Calculated properties

SrSiN2 (P21/c, No. 14), P at the Si position (P_Si), in the growth that favours it most
functional: r2SCAN with HSE06 band edges
remark: further charges may be stable
charge-state +1 formation energy (EF at the VB maximum): -1.71 eV
charge-state -1 formation energy (EF at the VB maximum): 4.50 eV

Sr2Zn2As3 (C2/m), Sn on As's site, site 4i at 0.43 0 0.38, in the growth that favours it most
functional: r2SCAN with HSE06 band edges
charge-state +1 formation energy (EF at the VB maximum): 1.26 eV
charge-state 0 formation energy (EF at the VB maximum): 1.41 eV
charge-state -1 formation energy (EF at the VB maximum): 1.94 eV

orthorhombic Sb2Se3 (Pnma), B on Sb's site, site 4c at 0.03 0.25 0.17, in the growth that favours it most
functional: r2SCAN+rVV10 with HSE06 band edges
remark: further charges may be stable
charge-state 0 formation energy (EF at the VB maximum): 0.90 eV
charge-state -1 formation energy (EF at the VB maximum): 2.48 eV
charge-state -2 formation energy (EF at the VB maximum): 3.27 eV

MgMoN2 (P63/mmc), N on Mo's site, in the growth that favours it most
functional: r2SCAN with HSE06 band edges
charge-state 0 formation energy (EF at the VB maximum): 8.80 eV
charge-state -1 formation energy (EF at the VB maximum): 8.86 eV
charge-state -2 formation energy (EF at the VB maximum): 9.81 eV
charge-state -3 formation energy (EF at the VB maximum): 11.06 eV

spinel CdSc2Se4, Co at the Sc position (Co_Sc), in the growth that favours it most
functional: r2SCAN+rVV10 with HSE06 band edges
charge-state 0 formation energy (EF at the VB maximum): 0.98 eV
charge-state -1 formation energy (EF at the VB maximum): 1.77 eV

m-zirconia, Bi at the Zr position (Bi_Zr), in the growth that favours it most
functional: r2SCAN with HSE06 band edges
remark: further charges may be stable
charge-state +1 formation energy (EF at the VB maximum): -0.57 eV
charge-state 0 formation energy (EF at the VB maximum): 1.44 eV
charge-state -1 formation energy (EF at the VB maximum): 3.38 eV

Y2ScN3 (P-3m1, No. 164), N self-interstitial (N_i), in the growth that favours it most
functional: r2SCAN with HSE06 band edges
charge-state +3 formation energy (EF at the VB maximum): 3.14 eV
charge-state +2 formation energy (EF at the VB maximum): 2.96 eV
charge-state +1 formation energy (EF at the VB maximum): 3.35 eV
charge-state 0 formation energy (EF at the VB maximum): 4.13 eV
charge-state -1 formation energy (EF at the VB maximum): 5.02 eV

Ba2GeSb4S10 (P42/mbc, No. 135), As at the Ge position (As_Ge), in the growth that favours it most
functional: r2SCAN+rVV10 with HSE06 band edges
charge-state +1 formation energy (EF at the VB maximum): -0.62 eV
charge-state 0 formation energy (EF at the VB maximum): 0.78 eV
charge-state -1 formation energy (EF at the VB maximum): 1.70 eV

La3CuGeS7 (P63, No. 173), Zr at the La position (Zr_La), in the growth that favours it most
functional: r2SCAN with HSE06 band edges
remark: further charges may be stable
charge-state +1 formation energy (EF at the VB maximum): -0.36 eV
charge-state 0 formation energy (EF at the VB maximum): 1.63 eV
charge-state -1 formation energy (EF at the VB maximum): 4.08 eV
charge-state -2 formation energy (EF at the VB maximum): 6.65 eV
charge-state -3 formation energy (EF at the VB maximum): 8.82 eV

Co3InSnS2 (R-3m, No. 166), F at the S position (F_S), in the growth that favours it most
functional: r2SCAN with HSE06 band edges
remark: further charges may be stable
charge-state +1 formation energy (EF at the VB maximum): 1.40 eV

Ag3VSe3S (R3m), interstitial Se, in the growth that favours it most
functional: r2SCAN+rVV10 with HSE06 band edges
charge-state +2 formation energy (EF at the VB maximum): 1.50 eV
charge-state +1 formation energy (EF at the VB maximum): 1.35 eV

FeAs4 (C2221, No. 20), H interstitial defect (H_i), in the growth that favours it most
functional: r2SCAN with HSE06 band edges
charge-state +1 formation energy (EF at the VB maximum): 0.55 eV
charge-state -1 formation energy (EF at the VB maximum): 3.30 eV